First-principles data

| compound | space group | case | functional | remark | surface EA [eV] |
|---|---|---|---|---|---|
| NiGa2SnO6 | R3 | (11-20) surface, ending in O over O, O and NiGa2Sn, from the bulk band edges | r²SCAN+U | - | 5.24 |
| alpha-MoNiO4 | - | (110) surface, half a layer of O termination above Mo, from the bulk band edges | r²SCAN+U | - | 4.85 |
| PdZnSrF6 | P312 | (0001) surface, half a layer of ZnPd termination above 3 F, from the bulk band edges | HSE06 | - | 3.79 |
| PrB3O6 | C2/c | (010) surface, 2 B termination above 2 O, from the bulk band edges | HSE06 | 4f levels left out | 1.01 |